Calculated properties

Formula	Space group	Method	Unit-cell volume (12 atoms) [Å³]
trigonal Pt2 Se3 Zn1	P-3m1	DFT (LDA)	224.3